DFT results

| Formula | Space group | Case | Method | Remark | Result |
|---|---|---|---|---|---|
| Ba2BiV2O7(PO4) | #14 | - | r2SCAN | - | mean atomic volume 14.8 A^3/atom |
| K2Ga3 | #139 | - | r2SCAN | - | bulk modulus K 27 GPa |
| amorphous Si55N22H17O6 at 2.617 g/cm³ | - | - | r2SCAN+rVV10 | a learned potential made the glass | amorphous limit of thermal conductivity (Cahill–Pohl) at room temperature 1.4 W/mK; Cahill-Pohl minimum thermal conductivity at high temperature 1.8 W/mK; longitudinal speed of sound 8.29 km/s; transverse speed of sound 4.65 km/s |
| Hg2Cd6S7Se | P3m1 | +2% biaxial strain in the (11-20) plane, other dimensions held | LDA | - | calculated minimum direct band gap 0.211 eV |